Computed values

r2SCAN run on ε-SnCu₃ (space group Pmmn, no. 59), (121) slab finished: surface energy = 1.1 J/m2
r2SCAN run on VMgCsO₄ (space group P2₁/m, no. 11) finished: per-atom electron population of the occupied Cs(5p) states = 6.0, occupied Cs 5p band centre relative to the VBM = -6.27 eV, per-atom electron population of the occupied V(3d) states = 3.0, occupied V 3d band centre relative to the VBM = -2.72 eV, per-atom electron population of the occupied O(2p) states = 5.0, occupied O 2p band centre relative to the VBM = -1.68 eV
r2SCAN run on YRu2Ge2 (space group I4/mmm) finished: bulk elastic modulus = 147 GPa
r2SCAN run on ZnTe6O13 (space group R-3) finished: per-atom electron population of the occupied Zn(3d) states = 9.9, occupied Zn 3d band centre relative to the VBM = -4.29 eV, per-atom electron population of the occupied Te(5s) states = 1.4, occupied Te 5s band centre relative to the VBM = -8.21 eV, per-atom electron population of the occupied Te(5p) states = 1.9, occupied Te 5p band centre relative to the VBM = -4.42 eV
r2SCAN+U, with HSE06's ε∞ run on CrAl₃O₆ (space group R3, no. 146) finished: ε(0) = 10
r2SCAN run on RhNiY₄ (space group C2/c, no. 15) (remark: elastically unstable) finished: elastic constant C44 = 8.1 GPa, elastic constant C55 = 19.3 GPa, elastic constant C66 = -1.6 GPa, elastic constant C15 = 3.1 GPa, elastic constant C25 = 8.6 GPa, elastic constant C35 = 0.2 GPa
r2SCAN+rVV10 run on BiMg₂Br (space group Cmcm, no. 63) finished: shortest Mg–Br distance = 2.53 angstrom, shortest Mg–Bi distance = 2.90 angstrom
r2SCAN shifted to the HSE06 gap run on SrBeHf2N4 (space group Cmcm) finished: theoretical absorption threshold measured from the band-gap energy = 0.84 eV, threshold energy for direct absorption of 10 per micrometer = 3.07 eV, α_dir(589 nm) = 0.033 per μm, ideal solar cell efficiency for a 0.5 μm thick absorber with direct absorption only = 9.2 %
r2SCAN+rVV10 shifted to the HSE06 gap run on CsSbH2Cl8 (space group P-1) finished: zero-frequency electronic refractive index = 1.75, ε∞ = 3.08, n(589 nm) = 1.79, Δn(λ → ∞) = 0.051, optical birefringence at 589 nm = 0.052, Abbe value = 26
r2SCAN run on Y2MoO6 (space group P42/mnm) finished: electron Fröhlich parameter αe = 3.84, electron polaron stabilization energy = 308 meV, electron polaron effective mass = 6.0 m0, hole Fröhlich coupling constant = 3.70, E_bind of the hole polaron = 298 meV, polaron effective mass mp* (holes) = 5.5 m0
r2SCAN run on Ga₄Pd₃TiY₂ (space group P-4m2, no. 115) finished: bulk elastic modulus = 112 GPa
r2SCAN run on wurtzite aluminum arsenide finished: ε∞ = 8.20, ε0 − ε∞ = 2.01, refr. index = 2.86, birefringence = 0.056, sub-bandgap reflectance = 0.233, electronic part of the polarisability (αel) = 7.72 Å³ per formula unit; vs experiment: AlAs (F-43m): refractive index = 3 (at 827 nm, at about 1.5 eV); AlAs (phase not stated): electronic permittivity = 8.16 (printed as refractive index squared)
r2SCAN+rVV10 run on MnRb₂SiS₄ (space group Fddd, no. 70) finished: size of the S NMR quadrupolar coupling CQ = 16.0 MHz, position of the highest-frequency peak in the sulfur NQR spectrum = 8.35 MHz
PET-OMat-S (machine-learned potential) run on SnAlMn (space group Pnma, no. 62) finished: lowest zone-center optical phonon frequency (negative if imaginary) = 85.75 1/cm
r2SCAN+SOC run on stannite-type InZn₂CuSe₄, hole carriers (remark: The undoped crystal's own electrons and holes change the coefficient by 10 μV/K or more up to 10¹⁸ per cm³ at 600 K and up to 10¹⁹ at 900 K, and the second set's often at heavier doping and lower temperature too. Those values, of which some even have their sign reversed, hang on the gap, and on giving electrons and holes the same relaxation time. r2SCAN usually makes a gap too narrow. HSE06 gives these bands a gap of 1.37 eV) finished: thermoelectric power (TEP) at 300 K with doping of 1e+18 per cubic centimetre = 539 uV/K, thermoelectric power (TEP) at 300 K with doping of 1e+19 per cubic centimetre = 346 uV/K, thermoelectric power (TEP) at 300 K with doping of 1e+20 per cubic centimetre = 178 uV/K, thermoelectric power (TEP) at 300 K with doping of 1e+21 per cubic centimetre = 76 uV/K
HSE06 run on Mn₂TlCs₃Cl₉ (space group P-3m1, no. 164) finished: theoretical electronic band gap = 0.2 eV
r2SCAN+U run on VMg₄O₅ (space group I4/m, no. 87) finished: average QTAIM charge of Mg = 1.75 e, average QTAIM charge of V = 1.45 e, average QTAIM charge of O = -1.69 e
r2SCAN+rVV10 shifted to the HSE06 gap run on Bi₃O₂Se₃ (space group I4/mmm, no. 139) finished: theoretical absorption threshold measured from the band-gap energy = 0.39 eV, threshold energy for direct absorption of 10 per micrometer = 1.63 eV, α_dir(589 nm) = 39 per μm, ideal solar cell efficiency for a 0.5 μm thick absorber with direct absorption only = 20.7 %
r2SCAN run on Nb2V4Mo3 (space group C2/m) finished: per-atom electron population of the occupied Nb(4d) states = 4.3, DOS-weighted average of E − EF over occupied Nb 4d states = -2.09 eV, per-atom electron population of the occupied V(3d) states = 3.9, DOS-weighted average of E − EF over occupied V 3d states = -1.43 eV, per-atom electron population of the occupied Mo(4d) states = 5.3, DOS-weighted average of E − EF over occupied Mo 4d states = -2.19 eV
r2SCAN+rVV10 run on amorphous Ge₂₅Sb₁₅Se₆₀ (at.%) (remark: a learned potential made the glass; this method failed its lab check; its conductivities tend to be low) finished: AF thermal conductivity at 600 K = 0.160 W/m-K
HSE06+SOC run on InₓGa₁₋ₓP (x = 0.6875)/AlAs₁₋ₓSbₓ (x = 0.3125) on AlAs₀.₆₈₇₅Sb₀.₃₁₂₅(001) finished: electron barrier from In₀.₆₈₇₅Ga₀.₃₁₂₅P into AlAs₀.₆₈₇₅Sb₀.₃₁₂₅ = 0.409 eV, hole barrier from In₀.₆₈₇₅Ga₀.₃₁₂₅P into AlAs₀.₆₈₇₅Sb₀.₃₁₂₅ = -0.284 eV, theoretical Eg(In₀.₆₈₇₅Ga₀.₃₁₂₅P) = 1.474 eV, theoretical Eg(AlAs₀.₆₈₇₅Sb₀.₃₁₂₅) = 1.599 eV
r2SCAN+rVV10 run on AgFrS (space group Cmcm, no. 63) finished: hull distance = 0.0 meV atom⁻¹, mass density = 5.94 g/cm³, heat of formation with spin-orbit effects included = -0.764 eV per atom
r2SCAN run on Am₃K₂O₆ (space group C2/m, no. 12) finished: net spin moment = 1.5 μB/atom
r2SCAN with HSE06 band edges run on Pr2MoB2O9 (space group P-1), Mg on Pr's site, site 2i at 0.13 0.42 0.31 finished: zero-phonon line for electron capture in charge state 0 = 3.78 eV, Franck-Condon shift dFC for capture of an electron by a center of charge 0 = 1.25 eV, avg. phonon energy (e⁻ capture at q = 0) = 81 meV, Huang–Rhys factor S (lower bound, electron capture, q = 0) = 15.5, classical ΔEb for nonradiative electron capture at charge 0 = 1.27 eV, emission peak energy for radiative electron capture in charge state 0 = 2.53 eV
HSE06 run on MnMgO₂ (space group Pmmn, no. 59) finished: largest magnitude of the magnetisation integrated over one Mn-centred atomic sphere = 4.21 Bohr magnetons
r2SCAN with HSE06 band edges run on kiddcreekite (WSnCu₆S₈), Sn-site Co (CoSn), in the growth that favours it most (remark: further charges may be stable) finished: formation energy in the +1 charge state with the Fermi level at the valence band maximum = -0.24 eV, formation energy in the -2 charge state with the Fermi level at the valence band maximum = 2.67 eV
r2SCAN run on CaBe2N2 (space group I4/mcm), at 300 K finished: frequency below which phonons contribute 50% of κL in 100 nm grains = 250 1/cm, frequency below which phonons contribute 90% of κL in 100 nm grains = 588 1/cm
r2SCAN+U run on NaLiNiPO₄F (space group P2₁/c, no. 14) finished: saturation magnetic polarisation Js = 0.25 T
r2SCAN run on UNa₂F₈ (space group I4/mmm, no. 139) (remark: has imaginary modes) finished: ε(0) = 5
r2SCAN run on L12 NbCo3 (space group Pm-3m) finished: D(E) averaged from about 0.2 eV below to about 0.2 eV above EF = 0.769 states/eV per atom, average vF = 2.947 10⁵ m/s
optPBE-vdW run on CrRbF₆ (space group R-3, no. 148), -3.6% biaxial strain in the (0001) plane finished: lowest zone-center optical phonon frequency (negative if imaginary) = 80.85 1/cm
HSE06 run on Sn₅S₂SeTe₂ (space group R-3m, no. 166), +1.6% biaxial strain in the (0001) plane, other dimensions held finished: theoretical electronic band gap = 0.0 eV